Computed values

NbS3-HP (space group P21/m) by rev-vdW-DF2 → total spin moment 0.00 μB per formula unit
InAu2Mg3 (space group P-3m1) by r²SCAN → total spin moment 0.00 μB per formula unit
Au4Lu3Ca (space group Im-3m) by r²SCAN → total spin moment 0.00 μB per formula unit
BaZnTe2O7 (space group Ama2) by r²SCAN → total spin moment 0.00 μB per formula unit